Simulation summary

Boltzmann equation in PET-MAD, on a structure that the potential relaxed and DFT didn't, with Al's mass set to 102.9 gives AlLaSe₃ (Pnma, no. 62) (temperature: 300, grain: 10, mass of: Al, mass: 102.9) a mean lattice thermal conductivity in grains of 10 nm at 300 K by the Boltzmann equation in a learned potential, with one element's mass changed of 0.81 W/(m K).